Computed values

crystal  space group  method  result
Tl2VF4  I4/mmm  r2SCAN  cell volume V 238.7 Å³; number of atoms in the cell 14
HfTi2MoSi4  Pmm2  PBEsol  cell volume V (8 atoms) 120.9 Å³; volume per atom 15.11 Å³
Cu3BiTe4  I4/mmm  r2SCAN+SOC  cell volume V (16 atoms) 391.8 Å³; volume per atom 24.49 Å³
monoclinic Sn2PbHgTe4  P2/m  LDA  cell volume V (Z = 1) 236.3 Å³; volume per atom 29.54 Å³
monoclinic Cs2I5Br  Cm  r2SCAN+rVV10  cell volume V 733.4 Å³; number of formula units Z 2
La5YAu4Ga2  I4mm  r2SCAN  cell volume V 629.1 Å³; number of atoms in the cell 24
monoclinic WMoSr2O6  C2/m  PBEsol  cell volume V 248.6 Å³; number of formula units Z 2; volume per atom 12.43 Å³
monoclinic AlMg11Ca  C2/m  r2SCAN  cell volume V 612.0 Å³; number of formula units Z 2
trigonal NiFeMo  P3m1  PET-OMat-S (machine-learned potential)  cell volume V (Z = 1) 38.69 Å³
cubic zirconium dioxide  -  MS2  cell volume V 131.4 Å³; number of formula units Z 4; volume per atom 10.95 Å³
orthorhombic AlHf5  Cmmm  r2SCAN  cell volume V (Z = 2) 251.9 Å³
orthorhombic Ti2HfCo6Si6  Fmmm  SevenNet-0 (machine-learned potential)  cell volume V (60 atoms) 781.1 Å³; volume per atom 13.02 Å³
monoclinic Al2B4N5P  Cm  rev-vdW-DF2  cell volume V 281.5 Å³; number of atoms in the cell 24; volume per atom 11.73 Å³
monoclinic SnSi3C2Ge2  Cm  LDA  cell volume V 252.5 Å³; number of formula units Z 2
orthorhombic Ni2SiGe  Pmc2_1  PBE  cell volume V (8 atoms) 104.3 Å³
AgTi  I41/amd  optB88-vdW  cell volume V (8 atoms) 138.1 Å³